Calculations on PbS (#38) with DFT (PBEsol) yield a cell volume V (12 atoms) of 344.3 Å³.
Calculations on GaSiAsSe (#12) with vdW-DF3-opt2 yield a cell volume V (48 atoms) of 1140 Å³.
With vdW-DF2, we obtain for IrGe (#62) a cell volume V (Z = 4) of 144.0 Å³ and a volume per atom of 18.00 Å³.
With N12, we obtain for La₄PAsSb₂ (#10) a cell volume V of 242.1 Å³ and a number of formula units Z of 1.
With PET-OMAD-S (machine-learned potential), we obtain for SiC (#115) a cell volume V (8 atoms) of 84.99 Å³.
Calculations on NbNi₅ (#189) with DFT (PBEsol) yield a cell volume V (6 atoms) of 68.40 Å³ and a volume per atom of 11.40 Å³.
With r²SCAN+rVV10, we obtain for orthorhombic SiSe₂ a cell volume V (Z = 4) of 336.6 Å³ and a volume per atom of 28.05 Å³.
With PET-OMAD-S (machine-learned potential), we obtain for Li₂Sn₃GeTe₆ (#12) a cell volume V of 643.5 Å³ and a number of formula units Z of 2.
With r²SCAN+rVV10, we obtain for AlO(NO₃) (#29) a cell volume V of 251.0 Å³ and a number of atoms in the cell of 24.
With DFT (r2SCAN), we obtain for Y6PdGe2 (P-62m) a cell volume V (Z = 1) of 232.7 Å³.
Calculations on LuAlO₃ (#62) with DFT (r2SCAN) yield a cell volume V (Z = 4) of 199.0 Å³.
Calculations on TiNi₃Al₂ (#164) with PET-OMat-S (machine-learned potential) yield a cell volume V (Z = 1) of 75.18 Å³ and a volume per atom of 12.53 Å³.
With DFT (PBEsol), we obtain for PtPdGe (#129) a cell volume V (Z = 2) of 93.46 Å³.
With DFT (PBEsol), we obtain for Co4GeSi (R-3m) a cell volume V (hexagonal axes) of 221.2 Å³, a number of atoms in the cell of 18 and a volume per atom of 12.29 Å³.
Calculations on La2Co5NiCu4 (Cmmm) with DFT (PBEsol) yield a cell volume V of 340.1 Å³ and a number of atoms in the cell of 24.
With DFT (r2SCAN), we obtain for Zn₃Ta₄O₁₃ (#2) a cell volume V of 460.0 Å³ and a number of atoms in the cell of 40.
With DFT (r2SCAN), we obtain for YNiIn (#12) a cell volume V of 248.5 Å³ and a number of atoms in the cell of 12.
With r²SCAN+rVV10, we obtain for Cs2Pt3Ge4 (Ibam) a cell volume V of 956.9 Å³, a number of formula units Z of 4 and a volume per atom of 26.58 Å³.
Calculations on WRu2Pt (Amm2) with DFT (PBEsol) yield a cell volume V of 229.2 Å³, a number of formula units Z of 4 and a volume per atom of 14.33 Å³.
With PET-OMat-S (machine-learned potential), we obtain for Hf₅Ga₃ (#123) (remark: doubtful: it relaxed to a cell whose proportions differ from the given one's by over 8%) a cell volume V (Z = 1) of 157.2 Å³ and a volume per atom of 19.65 Å³.
Calculations on La₃ThSi₈ (#115) with DFT (r2SCAN) yield a cell volume V (12 atoms) of 257.4 Å³ and a volume per atom of 21.45 Å³.
With r²SCAN+rVV10, we obtain for Tl₆PbI₈ (#148) a cell volume V (hexagonal axes) of 1879 Å³ and a number of atoms in the cell of 45.
With r²SCAN+rVV10, we obtain for TiFe4Au (F-43m) (remark: doubtful) a cell volume V of 318.2 Å³, a number of atoms in the cell of 24 and a volume per atom of 13.26 Å³.
With CHGNet 0.3.0 (machine-learned potential), we obtain for Ti₂VWSi₈ (#21) a cell volume V of 325.4 Å³, a number of formula units Z of 2 and a volume per atom of 13.56 Å³.
With DFT (r2SCAN), we obtain for CdHgMg5S7 (R3m) a cell volume V (hexagonal axes) of 988.3 Å³ and a number of atoms in the cell of 42.
With DFT (PBE), we obtain for W₂MoSi₆ (#12) a cell volume V (Z = 2) of 245.3 Å³ and a volume per atom of 13.63 Å³.
Calculations on In₄P₃As (#38) with optPBE-vdW yield a cell volume V of 441.2 Å³ and a number of formula units Z of 2.
Calculations on RbLaF4 (P4/mmm) with DFT (PBEsol) yield a cell volume V (Z = 1) of 107.6 Å³ and a volume per atom of 17.94 Å³.
Calculations on B2 TiCo (Pm-3m) with MEAM (force field) yield a cell volume V (2 atoms) of 24.93 Å³.
Calculations on Pb₂AlBiO₆ (#87) with hybrid DFT (HSE06) yield a cell volume V of 253.8 Å³ and a number of atoms in the cell of 20.
Calculations on laitakarite (Bi₄Se₃) (#166) with r²SCAN+rVV10 yield a cell volume V (hexagonal axes, 21 atoms) of 643.6 Å³ and a volume per atom of 30.65 Å³.
With DFT (PBEsol), we obtain for Ta3Nb4VN8 (Cm) a cell volume V of 332.6 Å³ and a number of formula units Z of 2.